crystal; theory; 0 K compliance matrix element S11 [1/TPa]; 0 K compliance matrix element S22 [1/TPa]; 0 K compliance matrix element S33 [1/TPa]; 0 K compliance matrix element S12 [1/TPa]; 0 K compliance matrix element S13 [1/TPa]; 0 K compliance matrix element S23 [1/TPa]
cotunnite-type calcium difluoride; r²SCAN; 8.34; 10.1; 8.43; -2.19; -2.41; -2.57